SrNiP2 (Cmcm) by r2SCAN+rVV10 -> magnetic moment 0.00 μB/formula unit
HfNi7 (Fm-3m) by r²SCAN -> magnetic moment 3.16 μB/formula unit